DFT results

SrAl7 (Fm-3m) by r²SCAN -> perceptual lightness L* 92, a* value 0.00, CIELAB b* (+ yellow, − blue) -1, C*_ab 1